First-principles data

CaLaS₂ (P4/mmm) / DFT (r2SCAN) / abs. cross section per particle volume (small sphere in water, 400–700 nm) 13 μm²/μm³ / abs. cross section per particle volume (small sphere in water, 700–1350 nm) 37 μm²/μm³
Cu₂PdPt (P4/mmm) / DFT (r2SCAN) / bare intraband plasma frequency ħω_p 6.65 eV / plasmonic figure of merit −ε′/ε″ at 633 nm 0.54 / αs (opaque sample) 31 % / T_vis of a 10 nm film 26 % / hyperbolic bandwidth 0.00 eV / mean imaginary part of the interband dielectric function from 800 to 2500 nm 31
Ge₂STe₃Y₆ (C2/m), (11-2) slab, top layer 3 Y, then Ge₂Te₃S / r2SCAN+rVV10 / isotropic part of the surface stress tensor (positive for tension) 1.2 N/m
BrIPb (Pnma), Te_{I} center / r2SCAN+rVV10 with HSE06 band edges (remark: further charges may be stable) / E(0/3+) - E_VBM 0.94 eV / E_CBM - E(0/3+) 2.32 eV / E(-/0) - E_VBM 1.11 eV / E_CBM - E(-/0) 2.15 eV
B₂CaLaPt₈ (P6/mmm) / DFT (r2SCAN) / abs. cross section per particle volume (small sphere in water, 400–700 nm) 16 μm²/μm³ / abs. cross section per particle volume (small sphere in water, 700–1350 nm) 5.0 μm²/μm³
V6FeCo (Pm-3) / DFT (r2SCAN) / modulus of elasticity in shear 110 GPa / E-modulus 280 GPa / negative ratio of transverse to axial strain 0.27 / mass density 7.05 g/cm3 / B 205 GPa / universal anisotropy index (5G_V/GR + KV/KR − 6) 0.36
S₃Se₃V₂Zr (P3m1) / rMS-RPBEl / magnetization M 0.23 μB/atom
AgGdRaSe₃ (Cmcm) / r2SCAN+rVV10 / theoretical min. direct gap 2.02 eV / theoretical electronic band gap Eg with SOC included 1.63 eV
As₈Mn₇Ni₈Ta (Pm) / DFT (r2SCAN) / mass density 8.21 g/cm3 / E_hull (compound itself excluded from the hull) 21 meV per atom / cohesive energy 4.18 eV per atom / N(EF) 0.35 per eV per atom
I₆InRbTlY (R3) / PET-MAD-S 1.6 (machine-learned potential) / bulk modulus 10 GPa
BeCd4SSe4 (R3m), (11-20) surface, 4.1 Å film / r2SCAN+D3(BJ) / surface EA 3.61 eV
LaO₂₄Ti₁₅ (R-3), u: 5.7, double counting: following, bands: pbesol, kelvin: 600 / PBEsol+DMFT at 600 K with U = 5.7 eV / minimum of the magnetic-ion character at the VBM and at the CBM (DMFT, 0 if gapless or if the gap is set by a wide band) 89 %
AlMgSr (Imma) / DFT (r2SCAN) / modulus of elasticity in shear 27.4 GPa / E-modulus 66.1 GPa / negative ratio of transverse to axial strain 0.20 / mass density 2.85 g/cm3 / B 37.2 GPa / universal anisotropy index (5G_V/GR + KV/KR − 6) 0.14
Zr4NiCu (I422) / DFT (PBEsol) / lowest zone-center optical phonon frequency (negative if imaginary) 112.3 cm-1
AgCaNiSi₂ (F222) / HISS / mean atomic volume 17.0 Å3/atom
BCo₂ (I4/mcm), +1.6% biaxial strain in the (001) plane, other dimensions held / hybrid DFT (HSE06) / lowest zone-center optical phonon frequency (negative if imaginary) -606.9 cm-1